Calculated properties

Task: estimate the WC result for cubic GaNbO4 (gallium niobium oxide) [F-43m].
Answer: G_Hill 16.07 GPa, aggregate Young's modulus Y (VRH) 45.42 GPa, elastic stiffness coefficient c11 100.0 GPa, elastic stiffness coefficient c12 80.11 GPa and elastic stiffness coefficient c44 22.14 GPa

Q: What does r²SCAN+rVV10 give for the (010) facet of monoclinic ordered In0.5Ga0.5Br2 [P2/c] (outermost layer 2 Br, subsurface In)?
A: The perpendicular relaxation of the outermost bromine atoms away from the slab's central plane is -0.03 Å.